K2MoF5 (potassium molybdenum fluoride) in C2/c, monoclinic; r2SCAN+U; magnetic moment: 0.00 μB/formula unit
Pt-Pd-Ni compound PtPdNi2 in Pmmm, orthorhombic; WC; magnetic moment: 2.14 μB/formula unit